First-principles data

| compound | symmetry | theory | remark | mixing energy relative to Rb5AgO2S and Tl5AgO2S in the P4/mmm structure [meV per atom] |
|---|---|---|---|---|
| Rb2Tl3AgO2S | No. 25 | LAK | doubtful: it includes the strain energy of another functional's geometry | -28.14 |